monoclinic Ca4La3YZn4 in Cm by optB88-vdW (remark: doubtful: it includes the strain energy of another functional's geometry) → energy of mixing from CaLaZn and CaYZn in the I4mm structure 5.359 meV/atom